Compound; Symmetry; System; lab value; Functional; Remark; Result
NbPd2Cu2; C2/m, no. 12; -; -; r²SCAN; -; "energy above the convex hull 38 meV per atom; cohesive energy of the solid 4.71 eV per atom; density of states at the Fermi level 0.33 per eV per atom; band value of the electronic specific heat coefficient 3.85 mJ/(mol K²); crystallographic density D_x 10.22 g/cm3"
Ag3CuCl8; R-3m; -; -; PBEsol+DMFT; -; γ_el 10.28 mJ/(mol K²)
Ti2SiC; P63/mmc; -; -; r2SCAN, harmonic; -; "upper edge divided by lower edge of the lowest-frequency gap in the r2SCAN phonon spectrum (set to 1 without a gap) 1.38; E_ZPE (r2SCAN) 66.1 meV per atom; S_vib(298 K, r2SCAN) 72.4 J/(mol K)"
YFeB; P4/nmm; -; -; PBEsol+DMFT; -; γ_el 11.745 mJ/(mol K²)
WGeAs; C2/m, no. 12; -; -; a learned potential, harmonic, on a structure that the potential relaxed and DFT didn't; -; "first phononic band gap edge ratio from a machine-learned interatomic potential (upper/lower, 1 when there is no gap) 1; zero-point vibrational energy (ZPVE) from a machine-learning interatomic potential 34.3 meV per atom; S_vib (298 K, MLIP) 90.3 J/(mol K)"
Y4Rh3Ga16; P4/mmm, no. 123; -; -; r²SCAN; -; "energy above the convex hull 0.0 meV per atom; cohesive energy of the solid 4.09 eV per atom; density of states at the Fermi level 0.16 per eV per atom; band value of the electronic specific heat coefficient 8.7 mJ/(mol K²); crystallographic density D_x 7.16 g/cm3"
NiGeSe2; P4/nmm; -; -; PBEsol+DMFT; -; γ_el 4.832 mJ/(mol K²)
YZr3N4; Pm-3m, no. 221; -; -; r²SCAN; -; "energy above the convex hull 51 meV per atom; cohesive energy of the solid 6.96 eV per atom; density of states at the Fermi level 0.28 per eV per atom; band value of the electronic specific heat coefficient 5.20 mJ/(mol K²); crystallographic density D_x 6.90 g/cm3"
Ca4Pt2Zn3; C2/m; -; -; r²SCAN; -; "energy above the convex hull 57 meV per atom; cohesive energy of the solid 3.29 eV per atom; density of states at the Fermi level 0.47 per eV per atom; band value of the electronic specific heat coefficient 9.99 mJ/(mol K²); crystallographic density D_x 5.83 g/cm3; formation energy per atom including spin-orbit coupling -0.598 eV per atom"
wurtzite BP; -; -; "BP (F-43m): heat capacity 29.6 J/(mol K) (300 K), standard entropy 27 J/(mol K); BP (zincblende, F-43m): linear thermal expansion coefficient 3.65 10⁻⁶/K"; GGA-PBEsol; -; "average linear thermal expansion coefficient at 300 K 2.635 10⁻⁶/K; Grüneisen coefficient at a temperature of 300 K 0.636; C_p(300 K) 29.40 J/(mol K); entropy (298.15 K) 20.20 J/(mol K)"
YZrCu4; Pmmm, no. 47; -; -; r²SCAN; -; "energy above the convex hull 66 meV per atom; cohesive energy of the solid 4.38 eV per atom; density of states at the Fermi level 0.65 per eV per atom; band value of the electronic specific heat coefficient 9.12 mJ/(mol K²); crystallographic density D_x 7.27 g/cm3"
Mn2ZnC; R3m, no. 160; -; -; PBEsol+DMFT; -; γ_el 38.840 mJ/(mol K²)
LiSr3NbO6; R-3c, no. 167; -; -; r²SCAN; -; "C_v(50 K) 48 J/(mol K); C_v(100 K) 118 J/(mol K); C_v(200 K) 195 J/(mol K); C_v(298 K) 229 J/(mol K); C_v(600 K) 261 J/(mol K); C_v(1000 K) 270 J/(mol K)"
ordered Hf0.5Ti0.5S0.5SeTe0.5; Pm, no. 6; [001]–[010] shear strain: +6.75%; -; PBEsol+DMFT; doubtful: the cells may differ in a second way, such as a distortion that only some of them made, so their differences needn't come from the stated change; γ_el 0.564 mJ/(mol K²)
chalcopyrite CdSiAs2; -; -; standard entropy 150.8 J/(mol K); r²SCAN; -; "S_vib at 50 K 18.8 J/(mol K); S_vib at 100 K 48.8 J/(mol K); S_vib at 200 K 98.0 J/(mol K); S_vib at 298 K 132.4 J/(mol K); S_vib at 600 K 198.8 J/(mol K); S_vib at 1000 K 248.8 J/(mol K)"
non-crystalline silicon boron oxide (Si0.6B0.4O1.8); -; -; -; r2SCAN+rVV10; a learned potential made the glass; "phonon entropy at 300 K 1.67 k_B per atom; zero-point vibrational energy 114 meV per atom"
Cs2LiPO4; Cmc21; -; -; r²SCAN; -; "S_vib at 50 K 33.6 J/(mol K); S_vib at 100 K 80.0 J/(mol K); S_vib at 200 K 152.0 J/(mol K); S_vib at 298 K 206.4 J/(mol K); S_vib at 600 K 321.6 J/(mol K); S_vib at 1000 K 416.8 J/(mol K)"
Au5Zn2Al3; P-1, no. 2; -; -; r²SCAN; -; "energy above the convex hull 65 meV per atom; cohesive energy of the solid 3.36 eV per atom; density of states at the Fermi level 0.27 per eV per atom; band value of the electronic specific heat coefficient 6.5 mJ/(mol K²); crystallographic density D_x 11.73 g/cm3; formation energy per atom including spin-orbit coupling -0.294 eV per atom"
face-centered cubic Pt; -; -; Sommerfeld coefficient 6.7 mJ/(mol K²) (calorimetry); r2SCAN with the coupling to phonons; -; electronic specific heat coefficient γ calculated with r2SCAN 7.66 mJ/(mol K²)
Ba5B4TeO14; P4/mnc; -; -; r²SCAN; -; "C_v(50 K) 108 J/(mol K); C_v(100 K) 216 J/(mol K); C_v(200 K) 343 J/(mol K); C_v(298 K) 418 J/(mol K); C_v(600 K) 526 J/(mol K); C_v(1000 K) 566 J/(mol K)"
Co7Ga3; C2/m; -; -; PBEsol+DMFT; -; γ_el 171.1 mJ/(mol K²)
CaNi2Sn3; C2/m, no. 12; -; -; r²SCAN; -; "energy above the convex hull 105 meV per atom; cohesive energy of the solid 3.82 eV per atom; density of states at the Fermi level 0.41 per eV per atom; band value of the electronic specific heat coefficient 5.76 mJ/(mol K²); crystallographic density D_x 6.97 g/cm3; formation energy per atom including spin-orbit coupling -0.290 eV per atom"
Ba2GeSe; Cmcm, no. 63; -; -; r2SCAN+rVV10; -; "energy above the convex hull 39 meV per atom; cohesive energy of the solid 4.33 eV per atom; density of states at the Fermi level 0.21 per eV per atom; band value of the electronic specific heat coefficient 2.00 mJ/(mol K²); crystallographic density D_x 5.07 g/cm3"
AgMo3O6(PO4)2; P21/m, no. 11; -; -; r2SCAN+U; -; "C_v(50 K) 70 J/(mol K); C_v(100 K) 156 J/(mol K); C_v(200 K) 274 J/(mol K); C_v(298 K) 344 J/(mol K); C_v(600 K) 438 J/(mol K); C_v(1000 K) 474 J/(mol K)"
Ag5Al7; Pmm2, no. 25; -; -; r²SCAN; -; "energy above the convex hull 33 meV per atom; cohesive energy of the solid 3.29 eV per atom; density of states at the Fermi level 0.31 per eV per atom; band value of the electronic specific heat coefficient 8.8 mJ/(mol K²); crystallographic density D_x 6.15 g/cm3"
BaCuSnSe3; P21/m, no. 11; -; -; r2SCAN+rVV10; -; "energy above the convex hull 75 meV per atom; cohesive energy of the solid 3.99 eV per atom; density of states at the Fermi level 0.50 per eV per atom; band value of the electronic specific heat coefficient 7.08 mJ/(mol K²); crystallographic density D_x 5.80 g/cm3; formation energy per atom including spin-orbit coupling -0.993 eV per atom"
Ca2TaWO6; P21/c, no. 14; -; -; r2SCAN+U; -; "S_vib at 50 K 11 J/(mol K); S_vib at 100 K 49 J/(mol K); S_vib at 200 K 135 J/(mol K); S_vib at 298 K 206 J/(mol K); S_vib at 600 K 359 J/(mol K); S_vib at 1000 K 481 J/(mol K)"
Ti2WAl5; Pmmm, no. 47; -; -; PBEsol+DMFT; -; γ_el 12.976 mJ/(mol K²)
Pd5AgGa; P4/mmm; -; -; r²SCAN; -; "energy above the convex hull 80 meV per atom; cohesive energy of the solid 3.98 eV per atom; density of states at the Fermi level 0.55 per eV per atom; band value of the electronic specific heat coefficient 9.10 mJ/(mol K²); crystallographic density D_x 10.6 g/cm3"
lacunar spinel AlV4S8; F-43m, no. 216; -; -; r²SCAN; -; "energy above the convex hull 0.0 meV per atom; cohesive energy of the solid 4.74 eV per atom; density of states at the Fermi level 0.22 per eV per atom; band value of the electronic specific heat coefficient 6.9 mJ/(mol K²); crystallographic density D_x 3.54 g/cm3"
ordered Hf0.5Zr0.5N; P63/mmc, no. 194; -; -; r²SCAN; -; "energy above the convex hull 0.0 meV per atom; cohesive energy of the solid 7.38 eV per atom; density of states at the Fermi level 0.06 per eV per atom; band value of the electronic specific heat coefficient 0.28 mJ/(mol K²); crystallographic density D_x 10.4 g/cm3; formation energy per atom including spin-orbit coupling -1.968 eV per atom"
TiGa4; Im-3m, no. 229; -; -; PBEsol+DMFT; -; γ_el 15.375 mJ/(mol K²)